{"compound": "AgZnGa2", "space_group": "P4/mmm", "method": "r2SCAN", "closest Ag–Zn contact distance [Å]": 2.84, "first-neighbor distance r(Ga–Ga) [Å]": 2.84}
{"compound": "orthorhombic PtF4(100) on rhombohedral In6WO12(0001)", "method": "r2SCAN+rVV10", "separation work [J/m²]": 0.82, "minimum interfacial distance [Å]": 2.00, "interface dipole (ID) [eV]": 2.40}
{"compound": "Zr5FePb3", "space_group": "P63/mcm", "method": "r2SCAN", "magnetization [T]": 0.062, "spin polarization P at the Fermi energy [%]": 1}
{"compound": "PdAu5Bi4", "space_group": "I4", "method": "r2SCAN", "hyperbolic bandwidth [eV]": 0.00, "average interband ε₂ between 800 and 2500 nm": 68}
{"compound": "Ca2WN3", "space_group": "P-1", "method": "r2SCAN", "elastic tensor component C45 [GPa]": -1.4, "elastic tensor component C46 [GPa]": -5.8, "elastic tensor component C56 [GPa]": -3.8}
{"compound": "cotunnite-type CaH2", "space_group": "Pnma", "system": "Fe dopant on a Ca site (Fe_{Ca}), at the defect's most favorable μ limit", "method": "r2SCAN with HSE06 band edges", "remark": "further charges may be stable", "E_f(q = +4, E_F = E_VBM) [eV]": -2.42, "E_f(q = +3, E_F = E_VBM) [eV]": -1.14, "E_f(q = +2, E_F = E_VBM) [eV]": -0.67, "E_f(q = +1, E_F = E_VBM) [eV]": 1.14, "E_f(q = 0, E_F = E_VBM) [eV]": 3.14, "E_f(q = -1, E_F = E_VBM) [eV]": 6.02}
{"compound": "La6InSn", "space_group": "P4/mmm", "method": "r2SCAN", "remark": "metallic, and in good metals electrons carry most of the heat", "K/G": 1.60, "speed of sound (longitudinal) [km s⁻¹]": 3.24, "speed of sound (transverse waves) [km s⁻¹]": 1.89, "average elastic wave velocity v_m [km s⁻¹]": 2.10, "Debye temperature (Θ_D) [K]": 196, "minimum lattice thermal conductivity [W/m·K]": 0.38}
{"compound": "TeSe3O9", "space_group": "Cc", "method": "r2SCAN", "energy above hull (E_hull) [meV per atom]": 96, "crystal binding energy relative to isolated atoms [eV atom⁻¹]": 3.40, "density [g/cm³]": 4.37, "formation energy with SOC [eV atom⁻¹]": -0.672}
{"compound": "Fm-3m Ag(100) on Cmce Ba2PdF6(100)", "method": "r2SCAN+rVV10", "minimum interfacial distance [Å]": 2.41, "interface dipole (ID) [eV]": -0.428}
{"compound": "SrMg8Ga4", "space_group": "I4/mmm", "method": "r2SCAN", "interband part of Im ε(ω) at a photon energy of 0.5 eV": 97, "interband part of Im ε(ω) at a photon energy of 0.75 eV": 57, "interband part of Im ε(ω) at a photon energy of 1 eV": 49, "interband part of Im ε(ω) at a photon energy of 1.25 eV": 42, "interband part of Im ε(ω) at a photon energy of 1.5 eV": 37, "interband part of Im ε(ω) at a photon energy of 2 eV": 21}
{"compound": "Fr2RbGdF6", "space_group": "Fm-3m", "method": "r2SCAN", "Rb 4p electron count per atom (filled states)": 6.0, "band center ε_4p − E_VBM of occupied Rb states [eV]": -7.18, "Gd 5d electron count per atom (filled states)": 1.0, "band center ε_5d − E_VBM of occupied Gd states [eV]": -2.06, "Gd 4f electron count per atom (filled states)": 7.1, "band center ε_4f − E_VBM of occupied Gd states [eV]": -0.63}
{"compound": "MgTiPt6", "space_group": "P4/mmm", "system": "W substituting for Ti, 1 in 4", "method": "HSE06", "density of electronic states g(E) within roughly 0.4 eV on either side of the Fermi level [states/eV per atom]": 0.429}